DFT results

Ho3PrS6 (space group #11), vacant holmium site, crystallographic site 2e at (0.44, 0.25, 0.33), synthesis conditions most favoring the defect / r2SCAN with HSE06 band edges (remark: further charges may be stable) / formation energy with Fermi level at valence band top (charge +3): 1.78 eV / formation energy with Fermi level at valence band top (charge +2): 1.66 eV / formation energy with Fermi level at valence band top (charge +1): 1.69 eV / formation energy with Fermi level at valence band top (charge -1): 3.18 eV / formation energy with Fermi level at valence band top (charge -3): 5.23 eV
Mn2NZn (space group #160) / DFT-r2SCAN / field gradient Vzz (Zn): -4.05 ×10²¹ V/m² / field gradient's asymmetry (Zn): 0.19 / quadrupole coupling size (Zn): 12.0 MHz / highest NQR line (Zn): 3.56 MHz / field gradient Vzz (N): 0.86 ×10²¹ V/m² / field gradient's asymmetry (N): 0.97
CoMo2O10Sb2 (space group #15) / r2SCAN+U / hole mass within layers: 2.8 m_e / hole density of states mass: 2.0 m_e / effective density of valence states at 300 K: 7e+19 per cm³ / distance to the next valence band of its spin: 0.00 eV / distance to the valence top of the other spin: 0.05 eV
As2BaCaPt (space group #59) / DFT-r2SCAN / magnetic moment: 0.00 μB per atom
CaNb2S4 (space group #57) / DFT-HSE06 / computed band gap: 1.11 eV
LiTlFeCl5 (space group C2/c) / r2SCAN+U+rVV10 / energy above hull: 44 meV/atom / density: 3.52 g/cm³ / formation energy with spin-orbit coupling: -1.287 eV/atom
PbS2 (space group #205) / r2SCAN+rVV10 / bulk modulus: 49 GPa
Ga4O12Zr3 (space group #12), (201) facet / DFT-r2SCAN / surface energy: 0.99 J/m²
Na4O4Sn (space group #2) / GW (G₀W₀@r2SCAN) / computed band gap: 4.90 eV
Ca5YZn6 (space group #65) / DFT-r2SCAN / phonon-limited resistivity at 300 K: 25.0 μΩ cm
La8Ge5Te (space group I-4) / DFT-r2SCAN / electrons per atom (filled shells, La 5d): 2.0 / band centre from the Fermi level (filled shells, La 5d): -2.05 eV / electrons per atom (filled shells, La 4f): 0.1 / band centre from the Fermi level (filled shells, La 4f): -1.42 eV / electrons per atom (filled shells, Ge 4s): 1.4 / band centre from the Fermi level (filled shells, Ge 4s): -7.81 eV
InCdF3 (space group Pm-3m) / mBJ / electron effective mass: 0.60 electron masses